monoclinic Sr<sub>5</sub>Ca<sub>3</sub>Mn<sub>6</sub>Fe<sub>2</sub>O<sub>24</sub> (No. 6); r2SCAN+U; magnetic moment: 0.3 μB per atom
Sr3Bi2 (R-3); HSE06 with spin–orbit coupling; undoped conductivity over relaxation time (a, 300 K): 0.012 ×10¹⁸ per Ω m s; undoped conductivity over relaxation time (a, 600 K): 0.28 ×10¹⁸ per Ω m s; undoped conductivity over relaxation time (a, 900 K): 0.94 ×10¹⁸ per Ω m s; undoped conductivity over relaxation time (c, 300 K): 0.036 ×10¹⁸ per Ω m s; undoped conductivity over relaxation time (c, 600 K): 0.68 ×10¹⁸ per Ω m s; undoped conductivity over relaxation time (c, 900 K): 2.2 ×10¹⁸ per Ω m s
monoclinic IrTe<sub>2</sub>S<sub>6</sub> (No. 12); r2SCAN+rVV10; resistivity times mean free path along worst axis: 161 ×10⁻¹⁶ Ω m²
orthorhombic Ag<sub>2</sub>GeSiSe<sub>4</sub> (No. 31); r2SCAN+rVV10 shifted to the HSE06 gap; refractive index at 589 nm (along a): 4.59; refractive index at 589 nm (along b): 2.91; refractive index at 589 nm (along c): 3.11